PtPdNi₄ (space group F4̄3m)
functional: HSE06
remark: doubtful: the run may have ended in a false, metastable or unconverged electronic or spin state
density of states within about 0.4 eV of the Fermi level: 0.456 states/eV per atom
spin polarisation near the Fermi level: -56.80 %
largest spin moment on one atom: 0.888 μB

double perovskite Cs₂NaFeCl₆ (space group Fm3̄m)
functional: r2SCAN+D3
energy of formation: -1.91 eV per atom